Q: What does DFT-r2SCAN give for tetragonal W$_2$CuAl$_5$ [P$\bar{4}$m2]?
A: The unit-cell volume (Z = 1) is 115.3 Å³.